Computed values

r2SCAN+rVV10 run on lithium sulfocyanate (Pnma, orthorhombic) (remark: without LO-TO splitting) finished: maximum zone-center phonon frequency (no LO-TO splitting) = 2102 cm-1
PBEsol run on Al4 P1 Sb3 (P-43m, cubic), under uniaxial strain of +1% in the [111] direction (remark: without LO-TO splitting) finished: maximum zone-center phonon frequency (no LO-TO splitting) = 361 cm-1
Stillinger-Weber (force field) run on Cd3S2Se (P3m1) (remark: without LO-TO splitting) finished: maximum zone-center phonon frequency (no LO-TO splitting) = 372 cm-1
PBEsol run on Ba1 Bi2 Mg2 (P-3m1, trigonal) (remark: without LO-TO splitting) finished: maximum zone-center phonon frequency (no LO-TO splitting) = 225 cm-1